Q: What does r2SCAN+rVV10 give for tetragonal Tl$_{4}$HgBr$_{6}$ (P4/mnc)?
A: The centroid of the occupied Br 4p PDOS (E$_{VBM}$ = 0) is -1.84 eV.

Task: estimate the HSE06 hybrid DFT result for interstitial oxygen (O$_\text{i}$) in trigonal Sc$_{2}$In$_{4}$O$_{9}$ (P$\bar{3}$c1).
Answer: E(+/2+) - E$_{VBM}$ 0.48 eV, E$_{CBM}$ - E(+/2+) 3.52 eV, E(0/+) - E$_{VBM}$ 0.65 eV, E$_{CBM}$ - E(0/+) 3.36 eV, E(2-/0) - E$_{VBM}$ 2.70 eV and E$_{CBM}$ - E(2-/0) 1.31 eV

Task: estimate the r2SCAN meta-GGA result for Zr4AuC2 (Cmcm).
Answer: elastic tensor component C$_{11}$ 304 GPa, elastic tensor component C$_{12}$ 127 GPa, elastic tensor component C$_{13}$ 99.3 GPa, elastic tensor component C$_{22}$ 271 GPa, elastic tensor component C$_{23}$ 110 GPa and elastic tensor component C$_{33}$ 278 GPa

Task: estimate the HSE06 hybrid DFT result for monoclinic Cu$_{2}$GaTe$_{2}$S (Cc).
Answer: calculated band gap including spin-orbit coupling 0.00 eV

Q: What does DFT-LDA give for In5GaS8 (I-4)?
A: The density of states within about 0.4 eV of the Fermi energy is 0.259 states/eV per atom.

Task: estimate the r2SCAN+rVV10 result for cubic Ba$_{3}$InO (Pm$\bar{3}$m).
Answer: imaginary dielectric function ε$_{2}$ (interband only) at 3 eV 4.4 and imaginary dielectric function ε$_{2}$ (interband only) at 5 eV 3.3

Q: What does r2SCAN+rVV10 give for K2AgPbBr6 (P21/c)?
A: The ΔH$_{f}$ is -1.20 eV atom⁻¹.

Task: estimate the r2SCAN meta-GGA result for orthorhombic HfAuB (Cmcm).
Answer: small-sphere absorption in water over the 400–700 nm range 13 μm²/μm³ and small-sphere absorption in water over the 700–1350 nm range 5.9 μm²/μm³

Task: estimate the r2SCAN+rVV10 result for AlHS (Pnnm).
Answer: energy above the hull (EAH) 41 meV/atom, E$_{coh}$ per atom 3.75 eV atom⁻¹ and mass per unit volume 1.95 g/cm3

Task: estimate the r2SCAN meta-GGA result for a (111)-oriented surface of cubic Ni$_{2}$TaAl (Fm$\bar{3}$m) (terminated by a half layer of Al, with Ni beneath).
Answer: E$_{surf}$ 2.31 J/m^2

Q: What does r2SCAN with HSE06 band edges give for a missing oxygen atom (v$_\text{O}$) in tetragonal YZnAsO (P4/nmm) (in the growth that favours it most) (remark: further charges may be stable)?
A: The midgap formation energy is 1.92 eV.

Q: What does r2SCAN meta-GGA give for rhombohedral ScMg$_{2}$Cu$_{9}$ (R$\bar{3}$m)?
A: The electric field gradient V$_{zz}$ at Sc is 3.14 ×10²¹ V/m², the quadrupole asymmetry parameter for scandium is 0.00, the Sc quadrupolar coupling constant C$_{Q}$ (absolute value) is 16.7 MHz, the highest zero-field quadrupole resonance frequency of the Sc nuclei is 3.58 MHz, the electric field gradient V$_{zz}$ at Mg is 0.05 ×10²¹ V/m² and the quadrupole asymmetry parameter for magnesium is 0.00.